{"compound": "hexagonal HfNiPd2", "space_group": "P63/mmc", "method": "r2SCAN", "unit-cell volume (Z = 6) [Å³]": 355.2, "volume per atom [Å³]": 14.80}
{"compound": "tetragonal Mg2SeTe", "space_group": "I-42d", "method": "PET-OMAD-S (machine-learned potential)", "unit-cell volume [Å³]": 472.8, "number of formula units Z": 4}
{"compound": "cubic F3GaNb", "space_group": "Pm-3m", "method": "SCAN", "unit-cell volume (Z = 1) [Å³]": 77.55}
{"compound": "wurtzite GeSi", "space_group": "P63mc", "method": "PBE", "unit-cell volume (4 atoms) [Å³]": 87.71}
{"compound": "orthorhombic AlBiO4", "space_group": "Cmmm", "method": "PBEsol", "unit-cell volume (12 atoms) [Å³]": 135.5, "volume per atom [Å³]": 11.29}
{"compound": "orthorhombic H2O4U", "space_group": "Cmce", "method": "r2SCAN+D3(BJ)", "unit-cell volume [Å³]": 295.7, "number of formula units Z": 4}
{"compound": "rhombohedral Ni3SiZn2", "space_group": "R-3m", "method": "r2SCAN+rVV10", "unit-cell volume (hexagonal axes, 18 atoms) [Å³]": 213.1}
{"compound": "tetragonal FeNTi", "space_group": "P4/nmm", "method": "PBEsol", "unit-cell volume (Z = 2) [Å³]": 60.04}
{"compound": "TiCoPtAl", "space_group": "I-4m2", "method": "SOGGA11", "unit-cell volume (8 atoms) [Å³]": 112.7}
{"compound": "rhombohedral CMgN2", "space_group": "R-3m", "method": "vdW-DF3-opt1", "unit-cell volume (hexagonal axes) [Å³]": 129.6, "number of formula units Z": 3}
{"compound": "orthorhombic Ca2CdSb2", "space_group": "Cmc21", "method": "r2SCAN", "unit-cell volume [Å³]": 599.8, "number of atoms in the cell": 20, "volume per atom [Å³]": 29.99}
{"compound": "monoclinic Cu8InSn2", "space_group": "C2/m", "method": "r2SCAN", "unit-cell volume [Å³]": 318.1, "number of formula units Z": 2}
{"compound": "cubic Cl6K2Sn", "method": "WC", "unit-cell volume (Z = 4) [Å³]": 999.8}
{"compound": "GaC3N5", "space_group": "P1", "method": "r2SCAN+rVV10", "unit-cell volume [Å³]": 985.7, "number of atoms in the cell": 72, "volume per atom [Å³]": 13.69}
{"compound": "rhombohedral AlFe3Zr2", "space_group": "R-3m", "method": "r2SCAN", "unit-cell volume (hexagonal axes) [Å³]": 275.8, "number of atoms in the cell": 18, "volume per atom [Å³]": 15.32}
{"compound": "tetragonal Ba2O6ScTa", "space_group": "P4/mmm", "method": "SevenNet-l3i5 (machine-learned potential)", "unit-cell volume (Z = 1) [Å³]": 144.7}